- Ta5Ni2Ge3 (P1, triclinic): r2SCAN ΔH_f -0.33 eV/atom
- Ti2Al3 (R-3m, rhombohedral): PET-OMat-S (machine-learned potential) ΔH_f -0.18 eV/atom
- KGaS2 (I-42d): PBE ΔH_f -1.02 eV/atom
- K2Zn2AlAs3 (P6_3mc, hexagonal): r2SCAN ΔH_f -0.62 eV/atom
- Sr2TiTaO5S (P4mm): r2SCAN ΔH_f -3.06 eV/atom
- InIrF6 (Fm-3m, cubic): r2SCAN ΔH_f -2.08 eV/atom
- RbSnAs (P6_3mc, hexagonal): PBEsol ΔH_f -0.38 eV/atom
- UZrN2 (R-3m, rhombohedral): HSE06 ΔH_f -1.79 eV/atom
- CsGeF3 (P2_1/m, monoclinic): r2SCAN ΔH_f -2.65 eV/atom
- HgZnAsI (P3m1, trigonal): PET-MAD-S 1.6+D3(BJ) (machine-learned potential) ΔH_f -0.32 eV/atom
- TiRu2Zn (Fm-3m, cubic): r2SCAN ΔH_f -0.38 eV/atom
- RbLaRu2O6 (R32, rhombohedral): r2SCAN ΔH_f -1.85 eV/atom